Simulation summary

Task: estimate the r2SCAN result for SrAuGe2 in Cmcm.
Answer: unit-cell volume 367.4 Å³, number of formula units Z 4 and volume per atom 22.96 Å³

Q: What does r2SCAN give for KNiSn3 in Pm-3m?
A: The unit-cell volume is 131.9 Å³, the number of atoms in the cell is 5 and the volume per atom is 26.39 Å³.

Task: estimate the PBEsol result for LaTa2Ru3 in P4/mmm.
Answer: unit-cell volume 104.9 Å³ and number of formula units Z 1

Q: What does r2SCAN give for ThMnZnGe2 in P42/mmc?
A: The unit-cell volume is 189.5 Å³, the number of formula units Z is 2 and the volume per atom is 18.95 Å³.

Task: estimate the PET-MAD-S 1.6 (machine-learned potential) result for HfSnGeSiO8 in P-1.
Answer: unit-cell volume 124.6 Å³ and number of formula units Z 1

Q: What does PET-OMAD-S (machine-learned potential) give for HfVRe in Imma?
A: The unit-cell volume (Z = 4) is 195.6 Å³ and the volume per atom is 16.30 Å³.

Task: estimate the LDA+U result for ScHBr2 in P63/mmc.
Answer: unit-cell volume (Z = 2) 144.5 Å³

Q: What does r2SCAN give for Ti2ZnGa in P4/mmm?
A: The unit-cell volume (4 atoms) is 62.12 Å³.

Task: estimate the r2SCAN+rVV10 result for Rb2SrCeTe4 in P2/m.
Answer: unit-cell volume (Z = 1) 318.6 Å³

Task: estimate the r2SCAN result for Sc2CSe in P63/mmc.
Answer: unit-cell volume 131.0 Å³, number of formula units Z 2 and volume per atom 16.38 Å³

Q: What does r2SCAN+D3(BJ) give for GeTe in C2/m?
A: The unit-cell volume (8 atoms) is 250.0 Å³ and the volume per atom is 31.25 Å³.

Task: estimate the PBE result for DyFe5GaAl6 in Imm2.
Answer: unit-cell volume 375.2 Å³ and number of atoms in the cell 26